Calculated properties

compound & space group & system & functional & remark & result \\
\hline
PtNi$_3$La$_2$As$_4$ & P$\bar{4}$m2 & - & r2SCAN & - & density of states at the Fermi level with spin-orbit coupling 0.40 per eV per atom \\
NbLaBa$_2$O$_6$ & C2/m & Nb 3d5/2 core electrons & HSE06 & - & binding energy E$_B$ (E$_{VBM}$ = 0) 202.93 eV \\
NaTl2Cu2F6 & C2/m & - & r2SCAN & - & density of states at the Fermi level with spin-orbit coupling 0.90 per eV per atom \\
Cu$_3$BaLi$_4$F$_{12}$ & Im$\bar{3}$ & - & r2SCAN+U & - & nearest-neighbour Cu–F distance 1.91 Å; nearest-neighbour Li–F distance 2.03 Å; nearest-neighbour Ba–F distance 2.73 Å \\
Pt$_2$ZrMgSb$_2$ & I$\bar{4}$2d & - & r2SCAN & - & ΔE$_{hull}$ 0.0 meV/atom; E$_{coh}$ 4.98 eV/atom; ρ$_{calc}$ 9.71 g/cm³; ΔE$_f$ with SOC -0.984 eV/atom \\
TaHf$_3$Sc$_2$N$_6$ & C2/m & - & r2SCAN & - & T$_{vis}$ of a 10 nm film 62 %; hyperbolic bandwidth 0.09 eV; average interband dielectric loss factor ε″ over the 800–2500 nm band 48 \\
SnGa$_5$La$_3$O$_{14}$ & P321 & - & r2SCAN & signs depend on the cell's orientation & second-harmonic generation coefficient d11 -2.30 pm/V \\
MoV$_2$B$_2$ & P4/mbm & - & r2SCAN & - & interband ε$_2$ at 3 eV 25; interband ε$_2$ at 5 eV 13 \\
PtHf$_4$N$_2$ & Cmcm & - & r2SCAN & - & free-carrier plasma energy without interband screening 3.69 eV; minimum unscreened plasma energy over polarizations 2.26 eV; lowest plasmon excitation energy 16.75 eV; fraction of incident sunlight absorbed by an opaque specimen 46 %; T$_{vis}$ of a 10 nm film 33 %; hyperbolic bandwidth 0.11 eV \\
Bi$_4$CuAu$_4$ & I$\bar{4}$2m & - & MACE-MPA-0 (machine-learned potential) & - & Hill shear modulus 9.96 GPa; Hill-averaged Young's modulus 28.47 GPa; C$_{11}$ 100.7 GPa; C$_{12}$ 49.54 GPa; C$_{13}$ 49.65 GPa; C$_{33}$ 109.0 GPa \\
HfSi$_4$C$_4$Sn & Cm & - & r2SCAN & - & shortest Si–neighbor distance in the first coordination shell 1.842 Å; maximum distance from Si to its first-shell neighbors 1.938 Å \\
Ga$_2$Ca$_2$Se$_2$S$_3$ & P$\bar{3}$m1 & - & r2SCAN+rVV10 & - & zz component of the Ca electric-field-gradient tensor in its principal axis system -0.60 ×10²¹ V/m²; EFG asymmetry (Ca) 0.00; abs(C$_Q$) for Ca 0.589 MHz; highest Ca NQR frequency 0.126 MHz; zz component of the Ga electric-field-gradient tensor in its principal axis system -7.41 ×10²¹ V/m²; EFG asymmetry (Ga) 0.00 \\
ZnLaAsO & R$\bar{3}$m & at 300 kelvin & r2SCAN & - & median free path ℓ of the phonons that carry heat 73 nm; median speed of heat-carrying phonons 2.5 km/s; τ$_{median}$ of heat-conducting phonons 27 ps \\
BaSr3O4 & Cmmm & - & r2SCAN & - & elastic shear modulus 52.0 GPa; Young modulus 130 GPa; Poisson ratio (ν) 0.25; ρ$_{calc}$ 5.29 g/cm³; bulk modulus of elasticity 88.0 GPa; A^U 0.05 \\
Au(001)–K-terminated cubic perovskite-type KMgF$_3$(001) interface & - & - & r2SCAN+rVV10 & this method failed a lab check: a work of adhesion's change between two substrates & ideal work of separation 0.36 J m-2; work of adhesion (capped at twice the metal surface energy) 0.36 J m-2; Young's contact angle 138 deg \\
AuMg$_4$Sr & Pmma & - & r2SCAN & - & interband ε$_2$ at 3 eV 5.1; interband ε$_2$ at 5 eV 2.0 \\
K$_2$AsH & Cmcm & - & r2SCAN+rVV10 shifted to the HSE06 gap & - & zero-frequency electronic refractive index 1.97; optical permittivity ε$_{opt}$ 3.88; index of refraction n for 589 nm light 2.33; long-wavelength Δn 0.188; refractive-index anisotropy at 589 nm 0.577; E$_{onset}$ (direct absorption, α = 1/μm) 2.04 eV \\
C$_{28}$H$_{26}$FeN$_4$O$_{18}$ & P$\bar{1}$ & - & r2SCAN+rVV10 & - & J$_s$ 0.069 T; Fermi-level spin polarization -83 % \\
PdBaTe & I4$_1$md & - & HSE06 + SOC & - & undoped electrical conductivity over relaxation time at 600 K 0.00060 ×10¹⁸ per Ω m s; undoped electrical conductivity over relaxation time at 900 K 0.034 ×10¹⁸ per Ω m s \\
Zn$_6$RhNiSr$_2$ & Fm$\bar{3}$m & - & r2SCAN & - & average atomic basin volume of strontium from Bader analysis 20.3 Å³; average atomic basin volume of nickel from Bader analysis 16.3 Å³; average atomic basin volume of rhodium from Bader analysis 23.4 Å³; average atomic basin volume of zinc from Bader analysis 21.3 Å³ \\
FeK$_3$O$_2$ & P4$_1$2$_1$2 & - & r2SCAN & - & highest phonon frequency ω$_{max}$ 745 cm^-1; frequency of the uppermost LO branch as q → 0 743 cm^-1; first moment of the normalized phonon density of states 194 cm^-1; Debye temperature Θ$_D$ based on the mean phonon frequency ⟨ω⟩ 371 K; widest gap in the phonon density of states 432 cm^-1; zero-point energy (ZPE) 36.0 meV/atom \\
Pd$_2$RhY$_8$ & C2/m & - & r2SCAN & - & log-log slope of magnetic moment versus volume -0.83; bulk modulus of elasticity 58.5 GPa \\
CoMg30O32Ti & P4/mmm, tetragonal & - & r2SCAN+U & - & ρ$_{calc}$ 3.74 g/cm³; energy relative to competing phases 40 meV/atom \\
SbGa$_3$P$_4$ & P3m1 & - & PET-OMat-S (machine-learned potential) & - & atomic volume 23.2 Å³ per atom \\